Computed values

formula	symmetry	system	functional	γ [mJ/(mol K²)]
Z-phase TaCrN	P4/nmm	-1.5% (001) biaxial strain	PBEsol+DMFT	2.415
RhSn2	I4/mcm	-	PBEsol+DMFT	2.835